crystal	symmetry	method	result
Ca<sub>2</sub>ScO<sub>3</sub>	Immm	optB86b-vdW	unit cell volume (Z = 2) 151.7 Å³; volume per atom 12.64 Å³
CuVF7	P-1	r2SCAN+U	unit cell volume (18 atoms) 226.1 Å³
ordered GaSb<sub>0.25</sub>As<sub>0.75</sub>	R3m	CHGNet 0.3.0 (machine-learned potential)	unit cell volume (hexagonal axes) 605.3 Å³; number of atoms in the cell 24
NaCaAsO<sub>4</sub>	I-4	DFT-LDA	unit cell volume (14 atoms) 234.0 Å³
Gd3CoAl3Si2	P-62m	r²SCAN	unit cell volume (9 atoms) 172.7 Å³; volume per atom 19.19 Å³
YZrC<sub>2</sub>	P4/mmm	r²SCAN	unit cell volume (4 atoms) 58.04 Å³
Rb<sub>2</sub>PtC<sub>2</sub>	P-3m1	r²SCAN	unit cell volume 131.5 Å³; number of formula units Z 1
Mn<sub>2</sub>V<sub>8</sub>CGe<sub>6</sub>	P-31m	GGA-PBE	unit cell volume 221.3 Å³; number of formula units Z 1
PtVTe<sub>3</sub>S	P3m1	r2SCAN+D3(BJ)	unit cell volume 142.6 Å³; number of formula units Z 1
Sr<sub>2</sub>CrMoO<sub>6</sub>	I4/m	r2SCAN+U+rVV10	unit cell volume 239.2 Å³; number of atoms in the cell 20
Ga<sub>3</sub>AsSb<sub>2</sub>	Cm	PET-MAD-S 1.6 (machine-learned potential)	unit cell volume (Z = 2) 262.6 Å³
24R-SiC	R3m	r2SCAN+rVV10	unit cell volume (hexagonal axes, 48 atoms) 494.4 Å³